Computed values

Measurements on unstrained ZnS (β, F-43m) find a band gap of 3.6 eV (0 K). zinc-blende ZnS (ε_[111] = +1%, uniaxial) was studied in PBEsol, where its calculated band gap equals 2.04 eV.
cubic WFeSi (F-43m) was studied in r2SCAN, where its calculated band gap equals 0.17 eV.